We ran PET-OMat-S (machine-learned potential) on tetragonal Cu$_{2}$HgS$_{4}$Sn (I$\bar{4}$2m, no. 121) and found that its volume of the conventional unit cell is 350.0 Å³ and its number of formula units Z is 2. When tetragonal CoPd$_{5}$Si$_{3}$ (I$\bar{4}$m2, no. 119) is calculated with PET-OMat-S (machine-learned potential), the volume of the conventional unit cell (Z = 2) is 270.8 Å³. When Pd4Ag2P (P4/mmm) is calculated with GGA-PBEsol, the volume of the conventional unit cell is 106.4 Å³, the number of atoms in the cell is 7 and the volume per atom is 15.20 Å³. When trigonal Ga$_{7}$InSe$_{6}$Te$_{2}$ (P3m1, no. 156) is calculated with r2SCAN+D3(BJ), the volume of the conventional unit cell is 424.5 Å³ and the number of formula units Z is 1. We ran optB88-vdW on tetragonal Ga$_{2}$PSb (P$\bar{4}$m2, no. 115) and found that its volume of the conventional unit cell is 102.8 Å³ and its number of formula units Z is 1. When orthorhombic Al$_{2}$As$_{3}$Ga (Cmc2$_{1}$, no. 36) is calculated with GFN1-xTB (tight binding), the volume of the conventional unit cell is 537.8 Å³, the number of formula units Z is 4 and the volume per atom is 22.41 Å³. We ran r2SCAN+U+rVV10 on trigonal Br$_{6}$NiRbRu (P312, no. 149) and found that its volume of the conventional unit cell is 282.1 Å³, its number of atoms in the cell is 9 and its volume per atom is 31.34 Å³. When hexagonal AsC$_{2}$Hf$_{4}$In (P$\bar{6}$m2, no. 187) is calculated with LDA, the volume of the conventional unit cell (Z = 1) is 127.8 Å³ and the volume per atom is 15.97 Å³. We ran r²SCAN on orthorhombic CaSi$_{2}$Y (Pmma, no. 51) and found that its volume of the conventional unit cell (16 atoms) is 361.4 Å³. When rhombohedral Ca$_{2}$FeO$_{6}$Tc (R$\bar{3}$, no. 148) is calculated with r2SCAN+U, the volume of the conventional unit cell (hexagonal axes) is 342.6 Å³ and the number of atoms in the cell is 30. When C2CdGaMn4 (#187) is calculated with BEEF-vdW, the volume of the conventional unit cell is 96.92 Å³ and the number of formula units Z is 1. We ran LDA on trigonal GeLaSi (P$\bar{3}$m1, no. 164) and found that its volume of the conventional unit cell (6 atoms) is 130.0 Å³.